Computed values

TaMoS2Te2 (space group #187) by DFT-LDA → unit-cell volume 121.6 Å³, number of formula units Z 1